* Ca5IrHg2 [Fmmm]: r2SCAN theoretical band gap 0.00 eV
* rock-salt BaS [Fm-3m]: r2SCAN theoretical band gap 2.58 eV [experimental value: band gap 3.8 eV (rock salt, indirect)]
* Ag$_{2}$AuGe [F$\bar{4}$3m, #216], on the lattice of Li2AuGe: PBEsol theoretical band gap 0.00 eV
* GeHf5N8 [Pm]: optB86b-vdW theoretical band gap 1.21 eV
* Mg$_{2}$SnP$_{2}$Te [P1, #1]: r2SCANh theoretical band gap 2.13 eV
* CaCu2S2 [Pnnm]: r2SCAN+rVV10 theoretical band gap 0.73 eV
* 1T-hafnium(IV) selenide [P$\bar{3}$m1, #164], free-standing 2D crystal, 2 layers: PBE+D3(BJ) theoretical band gap 0.42 eV [experimental value: bulk HfSe2 (P-3m1): band gap 1.1 eV]
* Lu$_{3}$GaO$_{6}$ [Cmc2$_{1}$, #36]: HSE06 theoretical band gap 5.14 eV